Within PBEsol, Cd₂Hg₂Se₃Te in R3m is found to have a cell volume V (hexagonal axes) of 719.4 Å³ and a number of formula units Z of 3. Pd₅AlTe₂ in I4/mmm was studied in r2SCAN, where its cell volume V (Z = 2) equals 305.1 Å³. Within r2SCAN, rock-salt ScP is found to have a cell volume V of 150.4 Å³ and a number of atoms in the cell of 8. CrB-type YGe in Cmcm was studied in r2SCAN, where its cell volume V equals 181.9 Å³ and its number of formula units Z equals 4. Within PET-OMAD-S (machine-learned potential), L12 Au₃Ag in Pm-3m is found to have a cell volume V of 67.38 Å³ and a number of atoms in the cell of 4. Within GFN1-xTB (tight binding), TiSi7C8 in P3m1 is found to have a cell volume V (16 atoms) of 180.6 Å³ and a volume per atom of 11.29 Å³. SnGe in Pmma was studied in GFN1-xTB (tight binding), where its cell volume V equals 113.2 Å³ and its number of formula units Z equals 2. Within r2SCAN+rVV10, AuAlO₂ in P4₂/mmc is found to have a cell volume V of 108.2 Å³ and a number of formula units Z of 2. LuTiSi in P4/nmm was studied in r2SCAN, where its cell volume V equals 116.6 Å³ and its number of atoms in the cell equals 6. Within r2SCAN+D3(BJ), HfTeS₄ in C2/m is found to have a cell volume V of 282.9 Å³ and a number of formula units Z of 2. CsAgC₂ in P4/mmm was studied in PBEsol, where its cell volume V (Z = 1) equals 118.0 Å³ and its volume per atom equals 29.49 Å³. Pd₂CuZn₃Ga₃ in P-62m was studied in r2SCAN, where its cell volume V equals 129.8 Å³, its number of atoms in the cell equals 9 and its volume per atom equals 14.42 Å³.